DFT results

Formula & Symmetry & Method & Result \\
\hline
MgHg4STe4 & I-4m2 & SevenNet-l3i5 (machine-learned potential) & volume of the conventional unit cell 688.7 Å³; number of formula units Z 2 \\
SnB3 & R-3m & LDA & cell volume (hexagonal axes, Z = 6) 275.8 Å³ \\